Compound  Symmetry  Method  Result
Ir3Si  Fm-3m, #225  SCAN+rVV10  volume of the conventional unit cell (Z = 4) 218.3 Å³; volume per atom 13.64 Å³
chalcopyrite InGaP2  I-42d, #122  r²SCAN+rVV10  volume of the conventional unit cell 361.8 Å³; number of atoms in the cell 16; volume per atom 22.61 Å³
KSb  P2_1/c, #14  LAK  volume of the conventional unit cell 633.4 Å³; number of formula units Z 8
Ba3SiO  R-3c, #167  r²SCAN  volume of the conventional unit cell (hexagonal axes) 924.6 Å³; number of atoms in the cell 30; volume per atom 30.82 Å³
Sr3Al2Ge2  Immm, #71  r²SCAN  volume of the conventional unit cell 396.7 Å³; number of formula units Z 2
Rb2CuAuCl2Br4  I4/mmm, #139  SevenNet-l3i5 (machine-learned potential)  volume of the conventional unit cell 634.7 Å³; number of atoms in the cell 20
Cs4Rb2MgV2O8Te  P-3m1  r²SCAN  volume of the conventional unit cell 474.7 Å³; number of atoms in the cell 18; volume per atom 26.37 Å³
Sc7Cu2Te2  Imm2  r²SCAN  volume of the conventional unit cell (22 atoms) 486.2 Å³
La4Pt3Sn  Pmm2, #25  r²SCAN  volume of the conventional unit cell 216.3 Å³; number of atoms in the cell 8; volume per atom 27.04 Å³
Be(OH)F  Pmn2_1, #31  r²SCAN  volume of the conventional unit cell 62.48 Å³; number of formula units Z 2
KCaCl3  R3c, #161  r²SCAN+rVV10  volume of the conventional unit cell (hexagonal axes) 865.8 Å³; number of atoms in the cell 30
Ti6In2O  P-3m1, #164  r²SCAN  volume of the conventional unit cell 145.1 Å³; number of formula units Z 1